Calculated properties

TaZr2C2 in P3m1; r2SCAN (remark: the magnetic order is undecided); magnetic moment: 0.63 μB/formula unit
Al3CuHfSc in P-3m1; r2SCAN; magnetic moment: 0.00 μB/formula unit
CoFeB2 in Pmc2_1; r2SCAN (remark: other calculations of this phase find no net moment); magnetic moment: 1.14 μB/formula unit
Mg4CuO5 in C2; r2SCAN+U; magnetic moment: 0.00 μB/formula unit
In2IrO5 in R-3m; r2SCAN (remark: the magnetic order is undecided); magnetic moment: 1.00 μB/formula unit
In3Y10Te3 in P-62m; r2SCAN; magnetic moment: 0.00 μB/formula unit
MnZnSi2O6 in C2/c; r2SCAN; magnetic moment: 0.00 μB/formula unit
ScBiO3 in C2/c; r2SCAN+rVV10; magnetic moment: 0.00 μB/formula unit
MnYSrH6 in P4/nmm; PBE; magnetic moment: 0.00 μB/formula unit
paraelectric hexagonal MnScO3; PBE (remark: other calculations of this phase find no net moment); magnetic moment: 3.84 μB/formula unit
CoGa7Mo8O32 in Fmm2; r2SCAN+U (remark: the magnetic order is undecided); magnetic moment: 2.00 μB/formula unit
SnIn6Sc2C in R-3m; r2SCAN; magnetic moment: 0.00 μB/formula unit